According to r²SCAN+rVV10 with HSE06 band edges, a film of Ni (111) on NaF (110) (rock salt type) has an Ec − EF at the interface of 3.37 eV.
At the r²SCAN+rVV10 with HSE06 band edges level, an In (101)/Mg4Ta2O9 (0001) stack (remark: this method failed a lab check: a barrier's change between two metals on one substrate) shows an Ec − EF at the interface of 2.46 eV and an EF − Ev at the interface of 3.43 eV.
At the r²SCAN+rVV10 with HSE06 band edges level, a film of Cd (0001) on In2O3 (110) (bixbyite structure) shows an Ec − EF at the interface of -0.11 eV.
At the r²SCAN+rVV10 with HSE06 band edges level, R-3m MoB2(10-14) on Pmc21 AlInN2(100) [wurtzite (11-20)] (remark: this method failed a lab check: a barrier's change between two metals on one substrate) shows an Ec − EF at the interface of -0.01 eV and an EF − Ev at the interface of 2.52 eV.
According to r²SCAN+rVV10 with HSE06 band edges, a Ti3AlC (100)/YF3 (010) stack (remark: this method failed a lab check: a barrier's change between two metals on one substrate) has an Ec − EF at the interface of 2.68 eV and an EF − Ev at the interface of 7.63 eV.
At the r²SCAN+rVV10 with HSE06 band edges level, a Zr3Al3C5 (0001)/CrN (100) stack (remark: this method failed a lab check: a barrier's change between two metals on one substrate) shows an Ec − EF at the interface of 0.25 eV and an EF − Ev at the interface of 1.37 eV.
According to r²SCAN+rVV10 with HSE06 band edges, an ErAs (100)/Ba3TiS5 (001) stack (remark: this method failed a lab check: a barrier's change between two metals on one substrate; 4f levels left out) has an Ec − EF at the interface of 1.19 eV and an EF − Ev at the interface of 1.01 eV.
At the r²SCAN+rVV10 with HSE06 band edges level, a Ti2InN (0001)/Ge (111) stack (remark: this method failed a lab check: a barrier's change between two metals on one substrate) shows an Ec − EF at the interface of 0.713 eV and an EF − Ev at the interface of -0.0416 eV.
At the r²SCAN+rVV10 with HSE06 band edges level, P6/mmm ThNi2(10-10) on Ibam SiS2(010) (remark: this method failed a lab check: a barrier's change between two metals on one substrate) shows an Ec − EF at the interface of 2.33 eV and an EF − Ev at the interface of 1.55 eV.
According to r²SCAN+rVV10 with HSE06 band edges, ML HfS2/Sn (100) (remark: this method failed a lab check: a barrier's change between two contacts, against spectra) has an Ec − EF at the interface of 0.281 eV and an EF − Ev at the interface of 1.772 eV.
According to r²SCAN+rVV10 with HSE06 band edges, a Cr3C2 (001)/CdSnAs2 (100) stack (remark: this method failed a lab check: a barrier's change between two metals on one substrate) has an Ec − EF at the interface of -0.01 eV and an EF − Ev at the interface of 0.20 eV.
According to r²SCAN+rVV10 with HSE06 band edges, an YMg (100)/RuP2 (101) stack (remark: this method failed a lab check: a barrier's change between two metals on one substrate) has an Ec − EF at the interface of 0.551 eV and an EF − Ev at the interface of 0.495 eV.
At the r²SCAN+rVV10 with HSE06 band edges level, a PrHg (110)/CdTe (110) stack (remark: this method failed a lab check: a barrier's change between two metals on one substrate; 4f levels left out) shows an Ec − EF at the interface of 0.140 eV and an EF − Ev at the interface of 1.15 eV.
According to r²SCAN with HSE06 band edges, an IrO2/4H-SiC (000-1) Schottky junction (remark: this method failed its lab check) has an Ec − EF at the interface of 1.69 eV and an EF − Ev at the interface of 1.44 eV. As measured, IrO2 on SiC (4H) has a Schottky barrier for electrons of 1.64 eV (298 K, as-deposited contact, zero-bias apparent barrier, I-V).
At the r²SCAN+rVV10 with HSE06 band edges level, an Ag (110)/InGaP2 (100) [zincblende (110)] stack (remark: this method failed a lab check: a barrier's change between two metals on one substrate) shows an Ec − EF at the interface of 1.10 eV and an EF − Ev at the interface of 0.681 eV.
According to r²SCAN with HSE06 band edges, a ScPt3/Ge (111) Schottky junction (remark: this method failed its lab check) has an Ec − EF at the interface of 0.72 eV and an EF − Ev at the interface of -0.07 eV.
According to r²SCAN+rVV10 with HSE06 band edges, ML GeSe/TiC (100) (remark: the sheet didn't stay whole; this method failed a lab check: a barrier's change between two contacts, against spectra) has an Ec − EF at the interface of 1.54 eV and an EF − Ev at the interface of 0.335 eV.
According to r²SCAN+rVV10 with HSE06 band edges, Pm-3m Ni3Si(100) on I4mm BaSrTi2O6(110) [perovskite (100)] (remark: this method failed a lab check: a barrier's change between two metals on one substrate) has an Ec − EF at the interface of 0.40 eV and an EF − Ev at the interface of 2.90 eV.
At the r²SCAN+rVV10 with HSE06 band edges level, ML GeS/HfN (100) (remark: the sheet didn't stay whole; this method failed a lab check: a barrier's change between two contacts, against spectra) shows an Ec − EF at the interface of 0.607 eV and an EF − Ev at the interface of 1.79 eV.
At the r²SCAN+rVV10 with HSE06 band edges level, a Mo (110)/CaZrO3 (100) stack (remark: this method failed a lab check: a barrier's change between two metals on one substrate) shows an Ec − EF at the interface of 1.10 eV and an EF − Ev at the interface of 4.53 eV.
At the r²SCAN with HSE06 band edges level, a NiGa/AlGaAs2 (001) Schottky junction (remark: this method failed a lab check: a barrier's change between two contacts on one III–V crystal; this method failed a lab check: a barrier's change between two nitrides or other such compounds on Si or Ge) shows an Ec − EF at the interface of 1.03 eV and an EF − Ev at the interface of 0.705 eV.
According to r²SCAN+rVV10 with HSE06 band edges, a LiZn (110)/AgInSe2 (110) stack (remark: this method failed a lab check: a barrier's change between two metals on one substrate) has an Ec − EF at the interface of -0.41 eV and an EF − Ev at the interface of 1.30 eV.
At the r²SCAN+rVV10 with HSE06 band edges level, a ZrW2 (111)/ZnF2 (101) stack (remark: this method failed a lab check: a barrier's change between two metals on one substrate) shows an Ec − EF at the interface of 0.98 eV and an EF − Ev at the interface of 5.17 eV.
According to r²SCAN+rVV10 with HSE06 band edges, a Hf (0001)/SiC2N4 (111) stack (remark: this method failed a lab check: a barrier's change between two metals on one substrate) has an Ec − EF at the interface of 3.13 eV and an EF − Ev at the interface of 2.44 eV.